First-principles data

Cs2MoOBr5 in I4mm, #107; r²SCAN; lowest optical phonon at the zone centre (negative if imaginary) 10.88 cm⁻¹
MgCdSi2As4 in I-4, -2.4% uniaxial strain along [110]; r²SCAN; lowest optical phonon at the zone centre (negative if imaginary) 63.66 cm⁻¹; mean electronic relative permittivity 9.918; long-wavelength refractive index (mean over directions) 3.149
Hf2MoAu in P4/mmm; PET-MAD-S 1.6 (machine-learned potential); lowest optical phonon at the zone centre (negative if imaginary) 83.84 cm⁻¹
FePtNi2 in P4/mmm, #123; HSE06; lowest optical phonon at the zone centre (negative if imaginary) 155.4 cm⁻¹
LaNaOSe in P4/nmm, #129, on the lattice of LaAgOSe; PBEsol; lowest optical phonon at the zone centre (negative if imaginary) 80.63 cm⁻¹; mean electronic relative permittivity 5.669; long-wavelength refractive index (mean over directions) 2.381; birefringence (extraordinary less ordinary index) -0.118
Mg2Sc2Si2O in I4/mmm, #139; SevenNet-l3i5 (machine-learned potential); lowest optical phonon at the zone centre (negative if imaginary) 106.5 cm⁻¹
SrCdO2 in P3121, #152; MACE-MPA-0 (machine-learned potential); lowest optical phonon at the zone centre (negative if imaginary) 27.57 cm⁻¹
Zn2Sc3InO8 in R-3m, #166, on the lattice of Zn2Al3InO8; r2SCAN+D3(BJ)-ATM; lowest optical phonon at the zone centre (negative if imaginary) -63.98 cm⁻¹; mean electronic relative permittivity 4.156; long-wavelength refractive index (mean over directions) 2.039; birefringence (extraordinary less ordinary index) 0.026
ordered W0.5Mo0.5Si2C3 in P3m1, #156; MACE-MPA-0 (machine-learned potential); lowest optical phonon at the zone centre (negative if imaginary) 66.36 cm⁻¹
PdIn2 in R-3m, #166; PBEsol; lowest optical phonon at the zone centre (negative if imaginary) 66.35 cm⁻¹
Al3InPAsSb2 in Amm2; r²SCAN; lowest optical phonon at the zone centre (negative if imaginary) 55.79 cm⁻¹
WPt4Ag3 in I4/mmm; PBEsol; lowest optical phonon at the zone centre (negative if imaginary) 76.97 cm⁻¹
HfZrSnS6 in R3, #146, at 1 GPa; HSE06+D3(BJ); lowest optical phonon at the zone centre (negative if imaginary) 53.24 cm⁻¹
YIrAl2 in Cmcm, #63; PBEsol; lowest optical phonon at the zone centre (negative if imaginary) 93.68 cm⁻¹
MgNiO2 in I41/amd, #141, +2% biaxial strain in the (001) plane; HSE06 (remark: not the ground state); lowest optical phonon at the zone centre (negative if imaginary) 193.7 cm⁻¹
delafossite copper indium oxide in R-3m, #166, +1.5% uniaxial strain along [11-20]; PBEsol; lowest optical phonon at the zone centre (negative if imaginary) 124.9 cm⁻¹
RuCu3 in I4/mmm, #139; PET-MAD-S 1.6 (machine-learned potential); lowest optical phonon at the zone centre (negative if imaginary) 149.7 cm⁻¹
ordered Pd2In0.5Ga0.5Al2 in C2/m, #12, at 9 GPa; PBEsol; lowest optical phonon at the zone centre (negative if imaginary) 57.68 cm⁻¹
ZrCo2P2 in P-3m1, #164, +3% uniaxial strain along [11-20]; HSE06; lowest optical phonon at the zone centre (negative if imaginary) 170.6 cm⁻¹
Fe2PtCoNi4 in P4/mmm; MACE-MPA-0 (machine-learned potential); lowest optical phonon at the zone centre (negative if imaginary) 118.1 cm⁻¹
LaTe2 (lanthanum ditelluride) in C2/m, #12, -0.75% uniaxial strain along [100]; PBEsol; lowest optical phonon at the zone centre (negative if imaginary) 39.74 cm⁻¹
CuGa3P2Te2 in P-4m2, #115; PBEsol; lowest optical phonon at the zone centre (negative if imaginary) 46.61 cm⁻¹
La2YLuO6 in P21/c; MACE-MPA-0+D3(BJ) (machine-learned potential); lowest optical phonon at the zone centre (negative if imaginary) 67.48 cm⁻¹
IrSF in P3m1, #156, at 4 GPa; vdW-DF-C09; lowest optical phonon at the zone centre (negative if imaginary) 266.2 cm⁻¹